compound  symmetry  case  theory  remark  result
α-zinc orthovanadate (Zn3V2O8)  -  -  r²SCAN  -  S_vib(50 K) 14 J/(mol K); S_vib(100 K) 61 J/(mol K); S_vib(200 K) 166 J/(mol K); S_vib(298 K) 255 J/(mol K); S_vib(600 K) 447 J/(mol K); S_vib(1000 K) 604 J/(mol K)
Rb2CaIrO6  Fm-3m  -  r²SCAN  -  E_hull 16 meV per atom; cohesive energy 4.33 eV per atom; D(EF) 0.46 per eV per atom; Sommerfeld parameter γ from the bare DOS at EF 10.7 mJ/(mol K²); ρ 5.60 g/cm³; formation enthalpy with spin-orbit coupling -1.563 eV per atom
RhNiCuGa  F-43m  -  PBEsol+DMFT  -  γ 2.528 mJ/(mol K²)
lithium nitridovanadate (Li7VN4)  P4_2/nmc, tetragonal  -  r²SCAN  -  heat capacity at constant volume (50 K) 8 J/(mol K); heat capacity at constant volume (100 K) 46 J/(mol K); heat capacity at constant volume (200 K) 142 J/(mol K); heat capacity at constant volume (298 K) 203 J/(mol K); heat capacity at constant volume (600 K) 269 J/(mol K); heat capacity at constant volume (1000 K) 288 J/(mol K)
amorphous Pb-Bi-W-O (cation ratio Pb:Bi:W = 46:39:15)  -  -  r²SCAN+rVV10  a learned potential made the glass  vibrational contribution to the entropy at 300 K 3.68 k_B per atom; zero-point vibrational energy 50.7 meV per atom
palladium dioxide (PdO2)  R-3m, rhombohedral  -  r²SCAN+rVV10  -  S_vib(50 K) 3.0 J/(mol K); S_vib(100 K) 9.6 J/(mol K); S_vib(200 K) 26.7 J/(mol K); S_vib(298 K) 44.7 J/(mol K); S_vib(600 K) 87.6 J/(mol K); S_vib(1000 K) 123.6 J/(mol K)
AgSiF6  P-1, triclinic  -  r²SCAN  -  S_vib(50 K) 17.6 J/(mol K); S_vib(100 K) 52.0 J/(mol K); S_vib(200 K) 117.6 J/(mol K); S_vib(298 K) 172.8 J/(mol K); S_vib(600 K) 292.8 J/(mol K); S_vib(1000 K) 390.4 J/(mol K)
NbNi9Ge2  P4/mmm  -  r²SCAN  -  E_hull 9 meV per atom; cohesive energy 4.92 eV per atom; D(EF) 0.33 per eV per atom; Sommerfeld parameter γ from the bare DOS at EF 9.5 mJ/(mol K²); ρ 9.32 g/cm³
cadmium pyrotantalate (Cd2Ta2O7)  Fd-3m, cubic  -  r²SCAN, harmonic  -  upper edge divided by lower edge of the lowest-frequency gap in the r2SCAN phonon spectrum (set to 1 without a gap) 1.02; zero-point vibrational energy (ZPVE) from the r2SCAN meta-GGA 58.7 meV per atom; vib. entropy (298 K, r2SCAN) 274 J/(mol K)
CaCu5-type YCu5  -  -  r²SCAN  -  E_hull 0.0 meV per atom; cohesive energy 4.13 eV per atom; D(EF) 0.47 per eV per atom; Sommerfeld parameter γ from the bare DOS at EF 6.60 mJ/(mol K²); ρ 7.74 g/cm³
Sr3Ga4Al2  P-6m2  -  r²SCAN  -  E_hull 13 meV per atom; cohesive energy 3.15 eV per atom; D(EF) 0.42 per eV per atom; Sommerfeld parameter γ from the bare DOS at EF 8.82 mJ/(mol K²); ρ 4.15 g/cm³
TiMn4Pd15  P4/mmm, tetragonal  -  r²SCAN  -  E_hull 3 meV per atom; cohesive energy 4.38 eV per atom; D(EF) 0.68 per eV per atom; Sommerfeld parameter γ from the bare DOS at EF 32.2 mJ/(mol K²); ρ 10.43 g/cm³
VCoSi  F-43m, cubic  -  r²SCAN  -  S_vib(50 K) 1.2 J/(mol K); S_vib(100 K) 9.6 J/(mol K); S_vib(200 K) 36.0 J/(mol K); S_vib(298 K) 59.1 J/(mol K); S_vib(600 K) 106.8 J/(mol K); S_vib(1000 K) 143.7 J/(mol K)
kermesite (antimony oxysulfide) (Sb2OS2)  P-1, triclinic  -  r²SCAN+rVV10  -  heat capacity at constant volume (50 K) 35.0 J/(mol K); heat capacity at constant volume (100 K) 67.5 J/(mol K); heat capacity at constant volume (200 K) 98.5 J/(mol K); heat capacity at constant volume (298 K) 110.5 J/(mol K); heat capacity at constant volume (600 K) 120.5 J/(mol K); heat capacity at constant volume (1000 K) 123.0 J/(mol K)
HfZrMoZn  P4mm, tetragonal  -  PBEsol+DMFT  -  γ 8.288 mJ/(mol K²)
CaMg2Pt2  P4/mbm, tetragonal  -  r²SCAN  -  E_hull 76 meV per atom; cohesive energy 4.19 eV per atom; D(EF) 0.35 per eV per atom; Sommerfeld parameter γ from the bare DOS at EF 4.10 mJ/(mol K²); ρ 8.76 g/cm³; formation enthalpy with spin-orbit coupling -0.785 eV per atom
CuAl2-type Zr2Fe  -  -  r²SCAN  -  heat capacity at constant volume (50 K) 26.1 J/(mol K); heat capacity at constant volume (100 K) 54.0 J/(mol K); heat capacity at constant volume (200 K) 68.7 J/(mol K); heat capacity at constant volume (298 K) 72.0 J/(mol K); heat capacity at constant volume (600 K) 74.1 J/(mol K); heat capacity at constant volume (1000 K) 74.7 J/(mol K)
V4C2As  Pnma, orthorhombic  -  r²SCAN  -  E_hull 42 meV per atom; cohesive energy 5.85 eV per atom; D(EF) 0.53 per eV per atom; Sommerfeld parameter γ from the bare DOS at EF 8.82 mJ/(mol K²); ρ 6.44 g/cm³
Mg2ZnAl9  P4/mmm, tetragonal  -  r²SCAN  -  E_hull 53 meV per atom; cohesive energy 3.07 eV per atom; D(EF) 0.36 per eV per atom; Sommerfeld parameter γ from the bare DOS at EF 10.3 mJ/(mol K²); ρ 2.95 g/cm³
Ba4NTe2  I4/mmm, tetragonal  -  r²SCAN+rVV10  -  E_hull 89 meV per atom; cohesive energy 4.08 eV per atom; D(EF) 0.49 per eV per atom; Sommerfeld parameter γ from the bare DOS at EF 8.12 mJ/(mol K²); ρ 5.34 g/cm³; formation enthalpy with spin-orbit coupling -1.403 eV per atom
YPt5As  P4/mmm, tetragonal  -  r²SCAN  -  E_hull 0.0 meV per atom; cohesive energy 5.83 eV per atom; D(EF) 0.25 per eV per atom; Sommerfeld parameter γ from the bare DOS at EF 4.13 mJ/(mol K²); ρ 15.89 g/cm³; formation enthalpy with spin-orbit coupling -0.722 eV per atom
Zr5TaRu6  Immm, orthorhombic  -  r²SCAN  -  E_hull 12 meV per atom; cohesive energy 6.84 eV per atom; D(EF) 0.40 per eV per atom; Sommerfeld parameter γ from the bare DOS at EF 11.3 mJ/(mol K²); ρ 10.12 g/cm³; formation enthalpy with spin-orbit coupling -0.661 eV per atom
V3Ru5CuGe  R3m, rhombohedral  element: Ge  a learned potential, harmonic, at constant volume, without any electrons' part, on a structure that the potential relaxed and DFT didn't  -  harmonic heat capacity at 298 K by a learned potential 229 J/(mol K)
Sc3RuAg2  P4/mmm, tetragonal  -1% strain applied along the [001] axis  PBEsol+DMFT  -  γ 8.568 mJ/(mol K²)